First-principles data

At the PET-OMAD-S (machine-learned potential) level, IrAl₇ (Cmmm) shows a unit cell volume of 239.9 Å³ and a number of formula units Z of 2. At the PBEsol level, wurtzite silicon carbide shows a unit cell volume of 41.65 Å³ and a number of atoms in the cell of 4.